Computed values

We ran DFT-LDA on monoclinic NiPSe3 (C2/m) (+1.2% biaxial strain in the (001) plane) (remark: not the ground state) and found that its density of states within about 0.2 eV of the Fermi level is 0.753 states/eV per atom, its spin polarisation near the Fermi level is -0.87 % and its largest spin moment on one atom is 0.500 μB.
We ran DFT (PBEsol) on orthorhombic ZnNi4La (Cmmm) and found that its elastic Debye temperature is 360.7 K.
When hexagonal Sc2TlRbSe4 (P-6m2) (on the lattice of RbTlSc2S4) is calculated with WC, the calculated band gap is 0.71 eV.
We ran r2SCAN meta-GGA on the (11-20) surface plane of trigonal Ni3Co4Ir (P3m1) (3.8 Å film) (remark: doubtful: the cell isn't fully relaxed) and found that its work function is 4.43 eV.
We ran HSE06 hybrid DFT on CdPSe2S (C2/m) and found that its calculated band gap is 2.29 eV.
When rhombohedral Al4CdSb4S (R3m) is calculated with r2SCAN+rVV10, the shear modulus is 29 GPa and the Young's modulus is 74 GPa.
We ran r2SCAN meta-GGA on Y2Pd3ZnGe4 (P-4m2) and found that its permittivity at 633 nm (ε1) is -1.6 and its permittivity at 633 nm (ε2) is 14.
When trigonal CsGeSbBr6 (P312) is calculated with PET-MAD-S 1.6 (machine-learned potential) (remark: without LO-TO splitting), the top optical phonon is 190 cm⁻¹.
We ran MACE-MPA-0 (machine-learned potential) on tetragonal AgLaOSe (P4/nmm) and found that its bulk modulus is 68 GPa.
When Ta2NbMo8 (C2/m) is calculated with r2SCAN meta-GGA, the shear modulus is 109 GPa, the Young's modulus is 286 GPa, the Poisson ratio is 0.31, the density is 11.4 g/cm³, the hydrostatic bulk modulus is 252 GPa and the universal anisotropy index is 0.30.
When orthorhombic AuFr4Br3 (Cmmm) is calculated with r2SCAN+rVV10, the energy above hull is 70 meV/atom, the density is 5.59 g/cm³ and the formation energy with spin-orbit coupling is -1.481 eV/atom.
When tetragonal Ga2GeSe (I-42d) is calculated with r2SCAN meta-GGA, the field gradient Vzz (Ga) is -14.3 ×10²¹ V/m², the field gradient's asymmetry (Ga) is 0.45, the quadrupole coupling size (Ga) is 59.1 MHz, the highest NQR line (Ga) is 30.5 MHz, the field gradient Vzz (Ge) is -0.59 ×10²¹ V/m² and the field gradient's asymmetry (Ge) is 0.00.